DFT results

r2SCAN run on CuSiO3 [Pmma] finished: unit cell volume (10 atoms) = 116.6 Å³
r2SCAN run on ZnBe4SeTe4 [Imm2] finished: unit cell volume (Z = 2) = 453.3 Å³, volume per atom = 22.66 Å³
HSE06 run on Ho5Pt2Te2 [Cmcm] finished: volume of the conventional unit cell (Z = 4) = 1024 Å³, volume per atom = 28.44 Å³
PET-OMat-S (machine-learned potential) run on AuCu2AsS4 [P-42m] finished: unit-cell volume (Z = 1) = 160.4 Å³